With r2SCAN, we obtain for AcRhSiN (P4/nmm, no. 129) a real dielectric function ε$_{1}$(633 nm) of 4.1 and an imaginary relative permittivity (2nk) at 633 nm of 4.2.
Calculations on La3Ir3Ga (Cmcm) with r2SCAN yield a real dielectric function ε$_{1}$(633 nm) of 0.51 and an imaginary relative permittivity (2nk) at 633 nm of 17.